First-principles data

[r2SCAN with the coupling to phonons] trigonal AgPd₂H₂ (P3m1): Sommerfeld constant γ from r2SCAN = 4.14 mJ/(mol K²)